* tetragonal PtNiFeV (I-4m2): r2SCAN+SOC magneto-crystalline anisotropy energy density K_MCA -4.36 MJ/m³, E_MCA -0.70 meV per magnetic atom, total spin magnetisation (μ₀M_spin) 0.34 T
* tetragonal In2LaBa (P4/mmm): DFT (r2SCAN) ρλ figure of merit along the worst transport axis 38.0 ×10⁻¹⁶ Ω m²
* orthorhombic PtSc3C4 (Immm): DFT (r2SCAN) volume-normalised absorption cross-section of a small spherical particle in water over 400–700 nm 13 μm²/μm³, volume-normalised absorption cross-section of a small spherical particle in water over 700–1350 nm 7.5 μm²/μm³
* rhombohedral SnAlGeSb (R3m), temperature: 300: Boltzmann equation in r2SCAN+rVV10 average κ_lat (r2SCAN+vdW, 300 K) 25.8 W/(m·K), κ_lat along the lowest-conductivity axis (T = 300 K, BTE, r²SCAN) 21.14 W/(m·K), lattice thermal conductivity anisotropy ratio κ_max/κ_min at room temperature (BTE, r2SCAN) 1.33, average phonon linewidth-to-frequency ratio at room temperature from the Boltzmann transport equation with r2SCAN 0.40 %, relative coherence contribution to the lattice thermal conductivity at room temperature (BTE, r2SCAN) 0.18 %
* rhombohedral BaTiF6(01-12)/rhombohedral GeTe(11-20) junction: r2SCAN+rVV10 with HSE06 band edges valence band lineup (BaTiF6 measured from GeTe) -5.57 eV, conduction band lineup (BaTiF6 measured from GeTe) 0.36 eV
* W5ReC6 (P-62m): DFT (r2SCAN) mass per unit volume 15.79 g/cc, formation energy with respect to competing phases 6 meV atom⁻¹, crystal binding energy relative to isolated atoms 7.91 eV/atom, density of states at the Fermi level 0.12 per eV per atom
* monoclinic Sn2ZrHfS8 (C2/m), arsenic-for-sulfur substitution (AsS) (next to 1 Hf, 1 Sn and 1 Zr), 1 in 32: r2SCAN+D3(BJ) (remark: doubtful: it includes the strain energy of another functional's geometry) energy of substitution 2.73 eV
* monoclinic AlPt2Mg2 (C2/c): DFT (r2SCAN) real part of the relative permittivity at 633 nm -4.5, imaginary dielectric function ε2(633 nm) 15
* Mg2CuAg5 (Pbam): DFT (r2SCAN) CIE 1976 lightness 92, a* (CIELAB colour) 7, CIE b* 25, CIELAB chroma 26
* tetragonal Cu2GdLaO2Te2 (P4mm): DFT (r2SCAN) Te 5s orbital occupancy per atom 1.7, centre of gravity of the occupied Te 5s states with respect to the top of the valence band -11.86 eV, Te 5p orbital occupancy per atom 4.8, centre of gravity of the occupied Te 5p states with respect to the top of the valence band -3.39 eV
* LaCu6Zn6 (Immm): DFT (r2SCAN) (remark: metallic, and in good metals electrons carry most of the heat) B/G 4.15, longitudinal elastic wave velocity (vl) 4.22 km s⁻¹, sound velocity vT (shear mode) 1.80 km s⁻¹, average elastic wave velocity vm 2.03 km s⁻¹, Debye characteristic temperature 249 K, minimal lattice thermal conductivity (k_min) 0.73 W/(m·K)
* glassy Ge29Se53Si18: r2SCAN+rVV10 (remark: a learned potential made the glass) dens. 4.06 g/cc